Simulation summary

Task: estimate the r²SCAN result for NaH5P2O6 in Cc.
Answer: calculated band gap 6.92 eV

Q: What does HSE give for CsAgSe in Cmcm?
A: The calculated band gap is 2.77 eV.

Q: What does HSE give for La(SeO3)F in P21/c?
A: The calculated band gap is 5.86 eV.

Q: What does HSE give for Ca2AlNbO6 in I4/m?
A: The calculated band gap is 4.89 eV.

Task: estimate the HSE result for Rb3NaZn2F9 in P-3m1.
Answer: calculated band gap 0.00 eV

Q: What does BEEF-vdW give for V2Ru3Zn in P4/mmm ([001] axis strained by -2.4%, remaining dimensions unchanged)?
A: The calculated band gap is 0.00 eV.

Task: estimate the r²SCAN+rVV10 result for C32H30N6O6V2 in P-1.
Answer: calculated band gap 2.09 eV

Q: What does HSE give for Ba2TeBr2 in P-3m1?
A: The calculated band gap is 3.68 eV.

Q: What does HSE give for FrTl3Cl4 in Cmmm?
A: The calculated band gap is 3.72 eV.

Q: What does HSE06+D3(BJ) give for 1T-vanadium disulfide in P-3m1 (remark: doubtful)?
A: The calculated band gap is 0.30 eV.

Task: estimate the N12-SX result for LiCNS(010) in Pnma (film thickness 7.3 Å) (remark: doubtful: the cells may differ in a second way, such as a distortion that only some of them made, so their differences needn't come from the stated change).
Answer: calculated band gap 5.54 eV

Q: What does TPSSh give for LiIrSe2 in P-3m1?
A: The calculated band gap is 1.46 eV.

Experimentally, ZrSe2 (1T, P-3m1) has a band gap of 1.1 eV.
Task: estimate the DD-RSH-CAM result for zirconium diselenide (ZrSe2) in Cmc21.
Answer: calculated band gap 1.09 eV

Q: What does DD-PBE0 give for Sr4P2HBr in R-3m?
A: The calculated band gap is 2.65 eV.

Task: estimate the r²SCAN result for TiSiSb in P4/nmm.
Answer: calculated band gap 0.00 eV

Q: What does HSE give for CaAl2Se4 in Cccm?
A: The calculated band gap is 3.90 eV.

Q: What does HSE give for Sc3NiAl5 in P-62m?
A: The calculated band gap is 0.00 eV.

Q: What does HSE give for Li2UN2 in P-3m1?
A: The calculated band gap is 1.48 eV.

Task: estimate the G0W0 with spin-orbit coupling result for fluorite-type barium bromide.
Answer: calculated band gap 6.97 eV

Task: estimate the r²SCAN+rVV10 result for C8H11ClN4S in P-1.
Answer: calculated band gap 3.09 eV

Q: What does r²SCAN give for Ge3P4 in P-43m?
A: The calculated band gap is 0.40 eV.

Q: What does r²SCAN+rVV10 give for C6H22CuN4O8 in P-1?
A: The calculated band gap is 1.81 eV.

Q: What does r²SCAN give for Hg4Se3Te in R3m ((0001) biaxial strain, ε_∥ = +2%, ε_⊥ = 0)?
A: The calculated band gap is 0.00 eV.

Task: estimate the DD-r²SCANH+SOC result for Li2ThBr2I4 in C2/m.
Answer: calculated band gap 5.24 eV